First-principles data

PBEsol+SOC run on tetragonal Al3Co4Si (space group No. 123) finished: total spin moment per formula unit = 1.10 μB
r2SCAN meta-GGA run on monoclinic Ga6Ge2BiAs3 (space group No. 8) finished: total spin moment = 0.00 μB/formula unit
r²SCAN+rVV10 run on rhombohedral Nb4Li3KO12 (space group No. 146) finished: total spin moment per formula unit = 0.00 μB
r2SCAN meta-GGA run on tetragonal ThB2C2 (space group No. 127) finished: magnetic moment = 0.00 μB/formula unit